Simulation summary

Compound & Theory & Result \\
\hline
monoclinic Ni$_3$Sn$_4$ (001)/monoclinic HfTe$_3$ (001) stack & r2SCAN+rVV10 & work of separation 0.98 J/m²; shortest distance across 2.53 Å; contact potential -0.47 eV \\
R-3m NaLuS2(0001) on Cmcm Ta3N5(001) & r2SCAN+rVV10 & work of separation 1.04 J/m²; shortest distance across 2.30 Å; interface dipole -2.22 eV \\